Crystal	Symmetry	Theory	Remark	Result
Nb2Ru3Pd3	Pmmm	r²SCAN	-	Nb-4d N(E_F) per eV per Nb atom 0.41; Ru-4d N(E_F) per eV per Ru atom 0.91; Pd-4d N(E_F) per eV per Pd atom 0.41
orthorhombic CrB	-	r2SCAN-L	-	Cr spin moment 0.00 μB
monoclinic NbFeS5	P21/m	r2SCAN+rVV10	-	S rms displacement from equilibrium along a, ⟨u_a²⟩^(1/2), at 298 K 0.103 angstrom; rms vibrational amplitude of S in the b direction at 298 K 0.091 angstrom; root-mean-square displacement of sulfur along the c axis at 298 K 0.102 angstrom
tetragonal CuRhTa	I4mm	PBEsol	-	cell volume per atom 14 Å^3/atom
orthorhombic PtPdV2	Cmmm	r²SCAN	-	largest sphere-integrated spin magnetisation 1.22 μB; energy of the most stable non-altermagnetic spin configuration with respect to the most stable altermagnetic one -9.1 meV per magnetic atom
tetragonal HfSiS(001) on a tetragonal AlInP2(100) [zincblende (110)] substrate, fit 2	-	r2SCAN+rVV10	this method failed a lab check: work of separation	work of separation W_sep 0.269 J m⁻²
orthorhombic Pb2Sr3Ba	Pmc21	r²SCAN	-	mean Bader atomic volume of barium 34.5 Å3; mean Bader atomic volume of strontium 25.0 Å3; mean Bader atomic volume of lead 67.8 Å3
tetragonal Sn2GaY5	I4/mcm	r²SCAN	-	shear modulus G 34 GPa; E-modulus 86 GPa